At the r²SCAN level, Ta₅Co [C2/m, #12] shows a plasma frequency of 4.04 eV, a rms Fermi velocity of 3.96 ×10⁵ m/s, a resistivity times mean free path of 13.1 ×10⁻¹⁶ Ω m², a lowest plasma frequency of 2.99 eV, a highest plasma frequency of 4.97 eV and a resistivity times mean free path along best axis of 8.74 ×10⁻¹⁶ Ω m². According to HSE06 with spin–orbit coupling, holes in Sc2Te3 [R-3] has a highest power factor over relaxation time (300 K) of 3.6 ×10¹⁰ W/(m K² s), a highest power factor over relaxation time (600 K) of 10 ×10¹⁰ W/(m K² s) and a highest power factor over relaxation time (900 K) of 18 ×10¹⁰ W/(m K² s). According to HSE06, CsGaPH [P3m1] has a mean electron effective mass of 0.17 m_e. According to HSE06, the (Ga(Zr) + N(O)) complex in monoclinic zirconium oxide [P2₁/c, #14] has a transition level above valence band (+4/+3) of 0.88 eV, a transition level below conduction band (+4/+3) of 4.33 eV, a transition level above valence band (+3/+2) of 1.50 eV, a transition level below conduction band (+3/+2) of 3.71 eV, a transition level above valence band (+2/-2) of 2.40 eV and a transition level below conduction band (+2/-2) of 2.81 eV.